Calculated properties

Pb4SnSi3 (Amm2)
functional: DFT-r2SCAN
volume of the unit cell: 508.5 Å³
number of formula units Z: 2
volume per atom: 31.78 Å³

SnH4 (I4/mmm)
functional: rev-vdW-DF2
unit cell volume (Z = 2): 90.90 Å³